{"formula": "Mo2Re2S7Se", "sg": "Pm", "case": "neutral Se_i center, supercell size: 24 atoms, reference: pure elements", "xc": "r²SCAN+D3(BJ)", "remark": "doubtful: the cells may differ in a second way, such as a distortion that only some of them made, so their differences needn't come from the stated change", "formation energy E_f [eV]": 2.93}
{"formula": "BaPtIn5", "sg": "P4/mmm", "case": "neutral v_Ba center, supercell size: 28 atoms, reference: pure elements", "xc": "GGA-PBEsol", "formation energy E_f [eV]": 2.28}
{"formula": "V2ReMoS8", "sg": "Pmm2", "case": "neutral Mo_V center (site 1 of 2), supercell size: 24 atoms, reference: pure elements", "xc": "r²SCAN", "remark": "doubtful: it includes the strain energy of another functional's geometry", "formation energy E_f [eV]": 0.01}
{"formula": "Ga6AlN3P4", "sg": "R3m", "case": "neutral Al-on-Ga antisite (site 2 of 6), 42-atom cell, from the pure elements", "xc": "HSE", "formation energy E_f [eV]": -0.41}
{"formula": "magnesium orthotellurate", "sg": "R-3", "case": "neutral v_Te center, lattice site 3a (0 0 0), μ_Te at the Te-rich limit", "xc": "r²SCAN", "formation energy E_f [eV]": 11.94}
{"formula": "Ti5Sn2N3", "sg": "R-3m", "case": "neutral v_N center, nitrogen-rich environment", "xc": "r²SCAN", "formation energy E_f [eV]": 3.19}
{"formula": "MgCo", "sg": "Fd-3m", "case": "neutral Co_i center, 24-atom supercell, Mg-rich conditions", "xc": "SevenNet-0 (machine-learned potential)", "formation energy E_f [eV]": 1.37}
{"formula": "ScAg2GaS4", "sg": "I-4", "case": "neutral Ag_i center, supercell size: 32 atoms, reference: pure elements", "xc": "r²SCAN", "remark": "doubtful: it includes the strain energy of another functional's geometry", "formation energy E_f [eV]": 2.27}
{"formula": "BiPtSe", "sg": "P213", "case": "neutral v_Se center, selenium-rich environment", "xc": "r²SCAN", "formation energy E_f [eV]": 1.53}
{"formula": "Cr5B2P", "sg": "I4/mcm", "case": "neutral v_Cr center, lattice site 16l, (x, y, z) = (0.17, 0.67, 0.14), chromium-rich environment", "xc": "r²SCAN", "formation energy E_f [eV]": 1.52}
{"formula": "MgRuNiGa", "sg": "F-43m", "case": "neutral Mg-on-Ga antisite, 32-atom cell, from the pure elements", "xc": "r²SCAN", "remark": "doubtful", "formation energy E_f [eV]": 1.14}
{"formula": "MgCd2ZnO4", "sg": "P2/m", "case": "neutral Cd_Zn center, supercell size: 32 atoms, reference: pure elements", "xc": "SevenNet-l3i5 (machine-learned potential)", "formation energy E_f [eV]": 0.80}
{"formula": "Nb3Rh", "sg": "Fm-3m", "case": "neutral Nb_Rh center, 32-atom supercell, Nb-rich conditions", "xc": "PET-MAD-S 1.6 (machine-learned potential)", "formation energy E_f [eV]": -0.39}
{"formula": "dicobalt germanide", "sg": "P4/nmm", "case": "neutral B_i center, 24-atom supercell, Co-rich conditions", "xc": "GGA-PBEsol", "formation energy E_f [eV]": 0.41}
{"formula": "CsSrBiBr6", "sg": "P312", "case": "neutral Br vacancy, 27-atom cell, from the pure elements", "xc": "HSE", "formation energy E_f [eV]": 2.60}
{"formula": "cupric arsenate", "sg": "P-1", "case": "neutral v_O center, under O-rich conditions, 2i site with fractional coordinates 0.14, 0.66, 0.64", "xc": "r²SCAN", "formation energy E_f [eV]": 1.99}
{"formula": "InGa5AlSb7", "sg": "Cm", "case": "neutral v_Sb center (site 7 of 7), supercell size: 28 atoms, reference: pure elements", "xc": "N12", "remark": "doubtful: it includes the strain energy of another functional's geometry", "formation energy E_f [eV]": 2.81}
{"formula": "CuCd2GaTe4", "sg": "I-42m", "case": "neutral Cu vacancy, Cu-rich", "xc": "r²SCAN+rVV10", "formation energy E_f [eV]": 0.36}
{"formula": "Ti2Ni2Cu2InAl", "sg": "P-4m2", "case": "neutral Cu_Ti center (14-fold site), supercell size: 32 atoms, reference: pure elements", "xc": "r²SCAN", "formation energy E_f [eV]": 1.42}
{"formula": "TaWGe2Si2", "sg": "P4/mmm", "case": "neutral Si_Ge center, supercell size: 24 atoms, reference: pure elements", "xc": "HSE", "remark": "doubtful: it includes the strain energy of another functional's geometry", "formation energy E_f [eV]": -0.43}
{"formula": "Ti3SiC2", "sg": "P63/mmc", "case": "neutral Si vacancy, Si-rich", "xc": "r²SCAN", "formation energy E_f [eV]": 2.00}
{"formula": "PtGaSi", "sg": "P4/nmm", "case": "neutral Si-on-Ga antisite, 24-atom cell, from the pure elements", "xc": "r²SCAN+rVV10+SOC", "formation energy E_f [eV]": 0.22}
{"formula": "Mg3ZnIn", "sg": "C2/m", "case": "neutral v_Mg center (next to 3 In, 7 Mg and 3 Zn), supercell size: 30 atoms, reference: pure elements", "xc": "HSE", "remark": "doubtful: it includes the strain energy of another functional's geometry", "formation energy E_f [eV]": 0.68}
{"formula": "In6AlAs5Sb2", "sg": "P1", "case": "neutral v_As center (site 5 of 5), supercell size: 28 atoms, reference: pure elements", "xc": "HSE", "remark": "doubtful: it includes the strain energy of another functional's geometry", "formation energy E_f [eV]": 2.77}
{"formula": "CaCu4P2", "sg": "P42/mnm", "case": "neutral v_Ca center, calcium-rich environment", "xc": "r²SCAN", "formation energy E_f [eV]": 3.43}
{"formula": "SnGe7", "sg": "P-4m2", "case": "neutral v_Ge center (site 2 of 4), 32-atom supercell, Ge-rich conditions", "xc": "GGA-PBEsol", "formation energy E_f [eV]": 1.50}
{"formula": "L10 CuAu", "case": "neutral v_Cu center, copper-rich environment", "xc": "r²SCAN", "formation energy E_f [eV]": 0.49}
{"formula": "Ca2SnBiO6", "sg": "R3", "case": "neutral Bi-on-Ca antisite (site 1 of 2), 30-atom cell, from the pure elements", "xc": "r²SCAN", "formation energy E_f [eV]": 3.81}
{"formula": "Mg8Rh4B", "sg": "Fd-3m", "case": "neutral Rh vacancy, Rh-rich", "xc": "r²SCAN", "formation energy E_f [eV]": 1.83}
{"formula": "Ga2Al4N3P3", "sg": "Cm", "case": "neutral P_Ga center (4-fold site), supercell size: 24 atoms, reference: pure elements", "xc": "DFT-LDA", "remark": "doubtful: it includes the strain energy of another functional's geometry", "formation energy E_f [eV]": 2.05}
{"formula": "HgCd7Te8", "sg": "F-43m", "case": "neutral v_Hg center, mercury-rich environment", "xc": "r²SCAN+rVV10", "formation energy E_f [eV]": 1.91}
{"formula": "BaAgCuSb2", "sg": "P4/nmm", "case": "neutral v_Sb center (5-fold site), supercell size: 30 atoms, reference: pure elements", "xc": "MACE-MPA-0 (machine-learned potential)", "formation energy E_f [eV]": 1.85}